Computed values

| formula | symmetry | functional | Re ε<sub>r</sub> at 633 nm wavelength | imaginary permittivity ε″ at 633 nm |
|---|---|---|---|---|
| V4Al2CN | P-3m1 | DFT (r2SCAN) | 8.8 | 12 |
| trigonal La<sub>2</sub>PdPt<sub>3</sub>In<sub>2</sub> | #156 | DFT (r2SCAN) | -3.5 | 9.6 |
| orthorhombic Sc<sub>2</sub>IrGa<sub>6</sub> | #65 | DFT (r2SCAN) | 0.35 | 19 |
| orthorhombic Ca<sub>3</sub>La<sub>3</sub>Pd<sub>4</sub> | #38 | DFT (r2SCAN) | -3.8 | 15 |